crystal  functional  remark  electron injection barrier [eV]  hole injection barrier [eV]
iridium oxide (100) (P4₂/mnm) deposited on zirconium(IV) nitride (100) (Pnma)  r²SCAN+rVV10 with HSE06 band edges  this method failed a lab check: a barrier's change between two metals on one substrate  1.33  0.622